Within r2SCAN+rVV10, Ba2MgSnS5 [Cmc21] is found to have a barium phonon band centre of 91 1/cm, a magnesium phonon band centre of 217 1/cm, a tin phonon band centre of 140 1/cm and a sulfur phonon band centre of 212 1/cm.
Within r2SCAN+U+rVV10, güggenite (Cu₂MgO₃) (remark: without LO-TO splitting) is found to have an ω_max(Γ) of 598 1/cm.
Within r2SCAN meta-GGA, orthorhombic Rb₂Ni₃NpS₆ [Fmmm] is found to have a net magnetization of 0.2 μB/atom.
Pd7AuSe2 [I4/mmm] was studied in r2SCAN meta-GGA, where its volume-normalised absorption cross-section of a small spherical particle in water over 400–700 nm equals 18 μm²/μm³ and its volume-normalised absorption cross-section of a small spherical particle in water over 700–1350 nm equals 5.6 μm²/μm³.
Within r2SCAN meta-GGA, tetragonal Ti₄CrTc₅ [P4/mmm] is found to have a Re ε_r at 633 nm wavelength of 0.41 and an optical dielectric constant (imaginary part, 633 nm) of 24.
Within r2SCAN meta-GGA, orthorhombic Ca₆IrAg₅ [Cmmm] is found to have a Re ε_r at 633 nm wavelength of -7.6 and an optical dielectric constant (imaginary part, 633 nm) of 9.3.
tetragonal ZnTa₂S₆ [P4₂/mnm] was studied in OFR2, where its theoretical energy band gap equals 0.0 eV.
Within r2SCAN meta-GGA, tetragonal Ni₇GeSb₂ [I4/mmm] is found to have an imaginary part of the interband dielectric function at 0.5 eV of 108, an imaginary part of the interband dielectric function at 0.75 eV of 94, an imaginary part of the interband dielectric function at 1 eV of 58, an imaginary part of the interband dielectric function at 1.25 eV of 34, an imaginary part of the interband dielectric function at 1.5 eV of 30 and an imaginary part of the interband dielectric function at 2 eV of 16.
Within r2SCAN meta-GGA, orthorhombic YAuSi₂ [Cmcm] is found to have a shortest Si–Si distance of 2.29 angstrom, a distance between the nearest gold and silicon atoms of 2.49 angstrom and a distance between the nearest yttrium and silicon atoms of 3.02 angstrom.
monoclinic Sr₂V₃O₈ [C2/m] was studied in r2SCAN+U, where its band-gap shift per unit pressure equals -15.7 meV/GPa, its theoretical band gap volume deformation potential equals 1.86 eV, its theoretical V(∂E_g^dir/∂V) equals 2.55 eV, its volume dependence of the magnetic moment, ∂ln m/∂ln V equals 0.34 and its bulk modulus B equals 118 GPa.
Within HSE06 hybrid DFT, trigonal Pb₂TeBr₂ [P3̄m1] is found to have a theoretical band gap of the monolayer of 2.41 eV.
F_S in tetragonal LaCuOS [P4/nmm] was studied in r2SCAN with HSE06 band edges, where its emission FWHM at 300 K for electron capture in charge state 0 equals 0.55 eV.
Within r2SCAN meta-GGA, NaHClBr [Cm] (+1.5% biaxial strain in the (100) plane) is found to have a lowest optical-branch frequency at the BZ center (negative for an imaginary mode) of 70.81 1/cm, an ε_∞ (isotropic average) of 2.449 and an orientationally averaged refractive index in the long-wavelength limit of 1.565.
Within r2SCAN+rVV10, trigonal ordered WS₁.₅Te₀.₅ [P3m1] (+1% uniaxial strain along [11-20]) is found to have a strain-induced change in total energy of 1.281 meV per atom and a uniaxial stress σ (positive in tension) of 2.060 GPa.
Within HSE06 hybrid DFT, rhombohedral Ag₃SF [R3] is found to have a theoretical energy band gap of 1.5 eV.
tetragonal Ag₄HfTe₄ [I4̄2m] was studied in r2SCAN meta-GGA (remark: signs depend on the cell's orientation), where its second harmonic generation (SHG) coefficient d14 equals 18.8 pm/V.
K2HgPt(CN)6·2H2O [P21/c] was studied in r2SCAN+rVV10, where its electron occupation of the 1s subshell per hydrogen atom equals 0.4 and its band center ε_1s − E_VBM of occupied H states equals -6.21 eV.
trigonal CsScCdF₆ [P312] was studied in r2SCAN meta-GGA, where its volume per atom equals 20 Å³ per atom.
Within a model fitted to full electron-phonon transport (PBEsol, on bands fitted to HSE06's), BN [P-6m2] (carriers: holes) is found to have an optimised power factor S²σ for hole doping (directional mean, model calibrated on full matrix elements) of 230 μW/(cm K²).
Within r2SCAN+rVV10, an orthorhombic BaPdS₂(010)/C-type Lu₂O₃(110) stack is found to have a W_sep of 0.84 J m⁻², a shortest interatomic distance across the interface of 2.46 angstrom and an interface dipole (ID) of -0.28 eV.
Within r2SCAN meta-GGA, V_C× in trigonal Sn₃Ge₄C [P3m1] (32-atom cell) is found to have a maximum displacement of a host atom from its unrelaxed position of 1.334 angstrom.
Within DFT (PBEsol), monoclinic ordered Sc₀.₅In₀.₅N [P2/m] is found to have a transverse wave speed c_T in a polycrystalline solid of 4.158 km/s and an elastic-constant Debye temperature T_D of 602.5 K.
Srᵢ× in orthorhombic ordered Sr₀.₅Ca₀.₅Ga₂O₄ [Imm2] (28-atom cell) was studied in HSE06 hybrid DFT, where its theoretical largest energy gap near the Fermi level equals 3.912 eV and its theoretical highest occupied to lowest unoccupied eigenvalue gap equals 3.912 eV.
Within r2SCAN+rVV10, C4H6ClNO6S2 [P212121] is found to have an average volume of carbon atoms by Bader partitioning of 8.0 Å³, an average volume of hydrogen atoms by Bader partitioning of 5.7 Å³, an average volume of oxygen atoms by Bader partitioning of 17.8 Å³, an average volume of nitrogen atoms by Bader partitioning of 11.5 Å³, an average volume of sulfur atoms by Bader partitioning of 5.9 Å³ and an average volume of chlorine atoms by Bader partitioning of 29.8 Å³.
Within DFT (PBEsol), trigonal ordered Na₀.₅Li₀.₅BeP [P3̄m1] is found to have a low-frequency dielectric constant of 14.
Within r2SCAN meta-GGA, V_Ta× in monoclinic TaCo₂B [P2₁/c] (Ta-rich) is found to have a formation energy without structural relaxation of 5.09 eV.
Within r2SCAN + SOC, hexagonal CoNi₅ [P6̄m2] is found to have a spin magnetization μ₀M of 0.99 T.
Within PBEsol against the same mixture relaxed again, Ta3WSe8 [Cm] (compare: mixture) is found to have a PBEsol decomposition energy ΔE_decomp (compound minus competing-phase mixture) of 2 meV per atom.
Within r2SCAN with HSE06 band edges, V_Se in monoclinic Mg₆SeS₅ [C2/m] is found to have a trap level E_t − E_v (+2/+1) of 2.22 eV, a trap depth E_c − E_t (+2/+1) of 1.32 eV, a trap level E_t − E_v (+1/0) of 2.60 eV and a trap depth E_c − E_t (+1/0) of 0.93 eV.
monoclinic Ti₂CuPdAl₂ [C2/m] was studied in SevenNet-0 (machine-learned potential), where its lowest optical-branch frequency at the BZ center (negative for an imaginary mode) equals 53.28 1/cm.
orthorhombic Sr₂Ca₃Mg₃ [Immm] was studied in r2SCAN meta-GGA (remark: metallic, and in good metals electrons carry most of the heat), where its bulk-to-shear modulus ratio equals 1.80, its compressional wave velocity equals 4.01 km/s, its transverse wave speed c_T equals 2.26 km/s, its Debye velocity equals 2.52 km/s, its θ_Debye equals 225 K and its amorphous limit of the lattice thermal conductivity equals 0.43 W/(m·K).
monoclinic NH₄VP₂O₇ [P2₁/c] was studied in r2SCAN+U shifted to the HSE06 gap, where its real part of the refractive index at 589 nm with the electric field 13° off the a axis equals 1.63, its b-axis refractive index at 589 nm equals 1.68 and its principal index of refraction at λ = 589 nm with vibration direction 30° from c equals 1.69.